Calculated properties

With HSE06+D3, we obtain for C₁₀H₁₀Cl₂CdN₆O₂ (space group P1̄) ((001)-plane biaxial strain: -1.2%) a V/N of 10.7 A^3/atom. With r²SCAN+rVV10, we obtain for Fdd2 Ag2O3(010) on Pnma GeSe(001) a work of separation per unit area of 3.29 J/m², a minimum distance across the interface d_min of 1.74 Å and an interfacial dipole energy of 1.58 eV. Calculations on amorphous Sn69In22Ga9 oxide with r²SCAN+rVV10 (remark: a learned potential made the glass) yield a harmonic cV at 100 K of 0.159 J/g·K, a harmonic cV at 150 K of 0.237 J/g·K, a harmonic cV at 200 K of 0.297 J/g·K, a harmonic cV at 250 K of 0.343 J/g·K, a harmonic cV at 300 K of 0.376 J/g·K and a harmonic cV at 400 K of 0.419 J/g·K. Calculations on SnBaSb (space group P6̄m2) with r²SCAN+rVV10 yield a reflectance at 450 nm of 47 %, a reflectance at 550 nm of 42 %, a reflectance at 633 nm of 41 % and a reflectance at 650 nm of 41 %.